Calculated properties

SevenNet-0 (machine-learned potential) predicts that Co2Fe5Ni (I4/mmm) has a unit cell volume (Z = 2) of 178.7 Å³.
r2SCAN predicts that CdI2-type PdTe2 has a unit cell volume of 75.32 Å³ and a number of formula units Z of 1.
r2SCAN gives In2Rh2Sb (P21/m) a unit cell volume (Z = 2) of 194.5 Å³ and a volume per atom of 19.45 Å³.
r2SCAN predicts that La3AgO5 (P21/m) has a unit cell volume (Z = 2) of 311.2 Å³ and a volume per atom of 17.29 Å³.
r2SCAN gives Ga2LiPt4 (P42/mnm) a unit cell volume of 233.9 Å³ and a number of formula units Z of 2.
r2SCAN+rVV10 predicts that Ga4Sb2SnTe (I-42m) has a unit cell volume of 463.0 Å³ and a number of formula units Z of 2.
r2SCAN+SOC gives CuNb5 (P4/mmm) a unit cell volume of 101.8 Å³, a number of formula units Z of 1 and a volume per atom of 16.97 Å³.
MACE-MPA-0 (machine-learned potential) predicts that N8Pb3Si3 (P-6) has a unit cell volume of 202.2 Å³ and a number of formula units Z of 1.
r2SCAN gives Co9ThZr2 (R-3m) a unit cell volume (hexagonal axes) of 503.6 Å³, a number of atoms in the cell of 36 and a volume per atom of 13.99 Å³.
r2SCAN gives AlAsIn3Sb3 (R3m) a unit cell volume (hexagonal axes, 24 atoms) of 768.6 Å³.
PET-OMat-S (machine-learned potential) gives Ru3TiAl2 (P-3m1) a unit cell volume (6 atoms) of 83.64 Å³.
PBEsol gives AsRbZn (P63/mmc) a unit cell volume of 166.6 Å³ and a number of atoms in the cell of 6.
PBEsol gives Co2In2Ni (R3m) a unit cell volume (hexagonal axes) of 213.0 Å³, a number of formula units Z of 3 and a volume per atom of 14.20 Å³.
LDA gives Ge2SiSn (P3m1) a unit cell volume of 95.13 Å³, a number of formula units Z of 1 and a volume per atom of 23.78 Å³.
r2SCAN predicts that IrRh2Al3 (P4/mmm) has a unit cell volume of 79.61 Å³ and a number of formula units Z of 1.
LDA predicts that Au6InMg (P-6m2) has a unit cell volume (8 atoms) of 136.0 Å³.
r2SCAN gives ZnGeO3 (Pnma) a unit cell volume (20 atoms) of 185.2 Å³ and a volume per atom of 9.260 Å³.
PET-OMat-S (machine-learned potential) gives half-Heusler CuMgSn a unit cell volume (12 atoms) of 242.2 Å³.
HSE06 predicts that Sr9Te2Se (C2/m) has a unit cell volume (24 atoms) of 1155 Å³.
r2SCAN gives Mg2Sb2Zn (Ibam) a unit cell volume (20 atoms) of 478.3 Å³.
HSE06 gives F6NaRu (R-3) (remark: doubtful: it relaxed to a cell whose proportions differ from the given one's by over 8%) a unit cell volume (hexagonal axes) of 414.3 Å³ and a number of formula units Z of 3.
optPBE-vdW gives AgPt4 (C2/m) a unit cell volume (10 atoms) of 161.8 Å³.
MACE-MPA-0 (machine-learned potential) gives CCr2Rh2 (R-3m) a unit cell volume (hexagonal axes, 15 atoms) of 174.3 Å³.
Stillinger-Weber (force field) predicts that CdHgZn4S2Te4 (C222) has a unit cell volume (24 atoms) of 645.4 Å³ and a volume per atom of 26.89 Å³.
MS2 gives beta-MnS (F-43m) a unit cell volume of 168.6 Å³ and a number of formula units Z of 4.
r2SCAN+rVV10 predicts that Mg2Sb2Te5Yb6 (R-3m) has a unit cell volume (hexagonal axes) of 1322 Å³, a number of atoms in the cell of 45 and a volume per atom of 29.38 Å³.
PBE gives K10O(O2)4 (C2/m) a unit cell volume of 775.6 Å³ and a number of atoms in the cell of 38.
PBEsol predicts that Ga2Ta3 (P4/mbm) has a unit cell volume of 162.0 Å³ and a number of formula units Z of 2.
PBEsol predicts that CrMnV4 (P4/mmm) has a unit cell volume (6 atoms) of 72.96 Å³.
MACE-MPA-0 (machine-learned potential) predicts that InSnBi (Pnma) has a unit cell volume (Z = 4) of 360.7 Å³.
PET-OMAD-S (machine-learned potential) predicts that GeSb2Se4 (I-4m2) has a unit cell volume of 353.8 Å³, a number of formula units Z of 2 and a volume per atom of 25.27 Å³.
r2SCAN predicts that Ge3Li3P7 (P21/m) has a unit cell volume of 511.4 Å³ and a number of formula units Z of 2.